First-principles data

formula	method	remark	result
Sn-doped NiSb (Sn on 1/10 Sb sites)	DFT-r2SCAN	-	volume change on forming from the elements -18.1 %; heat of formation -0.263 eV/atom; energy above competing phases -0.0070 eV/atom
Au5Zn8	DFT-r2SCAN	-	volume change on forming from the elements -0.955 %; heat of formation -230 kJ/mol; energy above competing phases 22 kJ/mol
Fe3Ga4	DFT-r2SCAN	-	volume change on forming from the elements -14.24 %; heat of formation -73.71 kJ/mol; energy above competing phases 1.54 kJ/mol; Young's modulus 157.500 GPa; bulk modulus 117.8 GPa; shear modulus 61.6 GPa
Cu3Sn-based alloy with site fractions of 6/30 Co on the Cu sublattice and 2/10 Al on the Sn sublattice	DFT-r2SCAN	it fails the test of stability	volume change on forming from the elements -8.36 %; heat of formation -0.0126 eV/atom; energy above competing phases 0.062 eV/atom
Pt-doped Cu3Sn (Pt on 6/30 Cu sites)	DFT-r2SCAN	it fails the test of stability	volume change on forming from the elements -9.14 %; heat of formation -0.134 eV/atom; energy above competing phases 0.091 eV/atom
In-doped NiSn (In on 5/10 Sn sites)	DFT-r2SCAN	it fails the test of stability	volume change on forming from the elements -8.42 %; heat of formation -0.168 eV/atom; energy above competing phases 0.081 eV/atom
Cu-doped AuAl (Cu on 4/12 Au sites)	DFT-r2SCAN	it fails the test of stability	volume change on forming from the elements 1.38 %; heat of formation -0.312 eV/atom; energy above competing phases 0.074 eV/atom
PdBi	DFT-r2SCAN	-	volume change on forming from the elements -12.6 %; heat of formation -59.0 kJ/mol; energy above competing phases -14.8 kJ/mol; Young's modulus 72.0 GPa; bulk modulus 99 GPa; shear modulus 26 GPa
Ag9In4-based alloy with site fractions of 7/36 Pt on the Ag sublattice and 3/16 Al on the In sublattice	DFT-r2SCAN	it fails the test of stability	volume change on forming from the elements -5.24 %; heat of formation -0.197 eV/atom; energy above competing phases 0.093 eV/atom
Fe-doped Cu3Sb (Fe on 2/18 Cu sites)	DFT-r2SCAN	-	volume change on forming from the elements -12.02 %; heat of formation 0.1286 eV/atom; energy above competing phases 0.1286 eV/atom
NiAl3-based alloy with site fractions of 2/8 Fe on the Ni sublattice and 2/24 Ga on the Al sublattice	DFT-r2SCAN	-	volume change on forming from the elements -3.44 %; heat of formation -0.3329 eV/atom; energy above competing phases 0.0252 eV/atom
Pt7Zn12	DFT-r2SCAN	-	volume change on forming from the elements -0.798 %; heat of formation -994 kJ/mol; energy above competing phases -139 kJ/mol; Young's modulus 157 GPa; bulk modulus 160 GPa; shear modulus 59 GPa